formula	space group	method	remark	result
AgP2VS6	P2/c	rVV10	not the ground state	unit cell volume 415.5 Å³; number of formula units Z 2
tetragonal BaCd$_{2}$Mg$_{2}$	I4/mmm, tetragonal	DFT-PBEsol	-	unit-cell volume (10 atoms) 283.7 Å³; volume per atom 28.37 Å³
trigonal Cl$_{6}$RbSrTl	P312, trigonal	MACE-MPA-0 (machine-learned potential)	-	unit-cell volume 336.9 Å³; number of formula units Z 1
cubic GaSe	Fm$\bar{3}$m, cubic	vdW-DF-C09	-	cell volume V 166.8 Å³; number of formula units Z 4
tetragonal Fe$_{2}$Ir$_{3}$Zn	P4/mmm, tetragonal	DFT-r2SCAN	-	cell volume 81.54 Å³; number of atoms in the cell 6; volume per atom 13.59 Å³
cubic AlNi$_{2}$Si	Fm$\bar{3}$m, cubic	DFT-r2SCAN	-	unit cell volume 178.4 Å³; number of atoms in the cell 16
rhombohedral Hf$_{3}$O$_{10}$Sn$_{2}$	R$\bar{3}$m, rhombohedral	PET-OMat-S (machine-learned potential)	-	conventional cell volume (hexagonal axes) 499.3 Å³; number of formula units Z 3
tetragonal BaF$_{4}$Sr	P4/mmm, tetragonal	DFT-PBE	-	unit cell volume 111.9 Å³; number of formula units Z 1